Computed values

Formula	Space group	System	Method	Remark	Result	experiment
Ba2PdPt3As4	#115	-	DFT (r2SCAN)	-	400–700 nm absorption cross section per volume of a sphere in water in the small-particle limit 24 μm²/μm³; 700–1350 nm absorption cross section per volume of a sphere in water in the small-particle limit 7.2 μm²/μm³	-
SrEuTe2	R-3m	-	r2SCAN+rVV10	-	imaginary part of the interband dielectric function at 3 eV 3.6; imaginary part of the interband dielectric function at 5 eV 7.3	-
glassy Se0.52Ge0.38In0.1	-	-	r2SCAN+rVV10	a learned potential made the glass; this method failed its lab check; its conductivities tend to be low	κAF at 100 K 0.184 W/m-K; κAF at 150 K 0.198 W/m-K; κAF at 200 K 0.204 W/m-K; κAF at 250 K 0.207 W/m-K; κAF at 400 K 0.210 W/m-K; κAF at 500 K 0.211 W/m-K	-
Zr3GeO8	#121	mobile electrons	r2SCAN+SOC	-	thermoelectric power (TEP) at 300 K with doping of 1e+18 per cubic centimetre -650 μV/K; thermoelectric power (TEP) at 300 K with doping of 1e+19 per cubic centimetre -453 μV/K; thermoelectric power (TEP) at 300 K with doping of 1e+20 per cubic centimetre -264 μV/K; thermoelectric power (TEP) at 300 K with doping of 1e+21 per cubic centimetre -120 μV/K	-
RbK2RuO4	#82	-	hybrid DFT (HSE06)	-	theoretical energy gap 2.31 eV	-
Mg3Zn11	#71	-	DFT (r2SCAN)	-	density of states at the Fermi energy 0.26 per eV per atom	-
Cu3(OH)2F4	P21/c	at 300 K	DFT (r2SCAN)	-	cubic anharmonic force as a percentage of the harmonic force at classical thermal displacements 21; 100 × τ_4ph⁻¹/τ_total⁻¹ for heat-carrying modes 11; percentage contribution of tunneling to thermal conductivity 15	-
CsMnF4	#85	-	r2SCAN+U	-	average spin moment ms per Mn site including the moments it induces 4 Bohr magnetons	-
Sr2TaMoO6	#225	-	r2SCAN+U	-	ΔEf -3.08 eV per atom	-
TlUBr4	#15	-	r2SCAN+U	-	electron band mass 0.24 m0	-
Ga2CrS4	#2	-	r2SCAN+rVV10	-	vibrational free energy F_vib at T = 50 K 41 meV per atom; vibrational free energy F_vib at T = 100 K 38 meV per atom; vibrational free energy F_vib at T = 200 K 23 meV per atom; vibrational free energy F_vib at T = 298 K -2 meV per atom; vibrational free energy F_vib at T = 600 K -119 meV per atom; vibrational free energy F_vib at T = 1000 K -334 meV per atom	-
Cs4AsBr	#15	-	r2SCAN+rVV10	-	electric field gradient Vzz at As 9.03 ×10²¹ V/m²; asymmetry parameter η of the As EFG tensor 0.23; unsigned quadrupole coupling constant (QCC) of As 67.9 MHz; highest NQR transition frequency for As 34.3 MHz; electric field gradient Vzz at Br -4.00 ×10²¹ V/m²; asymmetry parameter η of the Br EFG tensor 0.27	-
Fd-3m Si(100)/Cmc21 Bi2SiO5(100) stack	-	-	r2SCAN+rVV10 with HSE06 band edges	-	valence band step from the substrate to the film 2.01 eV; conduction band step from the substrate to the film -0.607 eV	-
LiLuCl4	#88	+2.4% biaxial strain in the (100) plane	DFT (PBEsol)	-	strain energy Es 4.677 meV per atom; direction-averaged in-plane stress σip (positive for tension) 1.769 GPa	-
FeCoAl12	#38	-	DFT (r2SCAN)	-	wavelength of the reflectance dip 490 nm; reflectivity at the bottom of the spectral dip 64 %	-
B2 cobalt aluminide	-	-	BEEF-vdW	-	ΔEf -0.58 eV per atom	formation enthalpy = -26.4 kcal/mol (CsCl type)